First-principles data

Crystal & Symmetry & Functional & Remark & Net moment [μB/formula unit] \\
\hline
SnVTe$_{4}$ & No. 156 & DFT (LDA) & another spin order may be lower & 1.43 \\
Ti3Tc2 & I4/mmm & DFT (PBEsol) & - & 0.00 \\